Calculated properties

Formula, Symmetry, System, Theory, Result
ZnPS3, "R-3, no. 148", -, rVV10, cell volume per atom 20.3 Å³ per atom
IrAsTe, "P213, no. 198", -, DFT-r2SCAN, Fröhlich α (electrons) 0.278; stabilisation energy of the electron polaron 7.6 meV; polaron-renormalized electron effective mass 1.0 m₀; hole Fröhlich parameter α_h 0.165; E_b (hole polaron) 4.5 meV; hole polaron effective mass 0.34 m₀
C2H10N2O6P2Zn2, "P21/c, no. 14", "substitutional Cl on the O site, Wyck. 4e, frac. coords [0.43, 0.73, 0.2]", r²SCAN+rVV10 with HSE06 band edges, charge-state transition level (0/+1) referenced to the VBM 3.70 eV; charge-state transition level (0/+1) under the CBM 3.39 eV; charge-state transition level (-1/0) referenced to the VBM 3.90 eV; charge-state transition level (-1/0) under the CBM 3.20 eV
In3Sn, C2/m, (001) surface, DFT-r2SCAN, r2SCAN-calculated energy of nondissociative adsorption of H2O -0.13 eV